| Crystal | Symmetry | Theory | Calculated absorption threshold measured from the band-gap energy [eV] | Threshold energy for direct absorption of 10 per micrometer [eV] | α_dir(589 nm) [per μm] | η_max of an ideal 0.5 μm thick solar cell (direct transitions only) [%] |
|---|---|---|---|---|---|---|
| Hg3In2S6 | R3 | r2SCAN+rVV10 shifted to the HSE06 gap | 0.03 | 2.94 | 6.0 | 30.2 |